formula; symmetry; method; remark; optical absorption edge taken at α = 1 μm⁻¹ [eV]
Cd₂TiNbO₆; R3̄; r2SCAN with independent particles and HSE06's gap, where absorption reaches 1 per μm; by direct transitions alone, 0.07 eV above the indirect gap; 3.07